NaGaTe2 (space group P-3m1) was studied in PBEsol, where its unit-cell volume equals 107.7 Å³ and its number of formula units Z equals 1.